Al2GeTe [I-42d], (110) surface by band alignment in G0W0 (on r²SCAN's bands) -> G0W0 driving force for photocatalytic hydrogen evolution at pH 7 0.15 eV, G0W0 driving force for oxygen evolution at pH 7 0.50 eV, limiting driving force for water splitting at pH 7 on the most stable surface (G0W0) 0.15 eV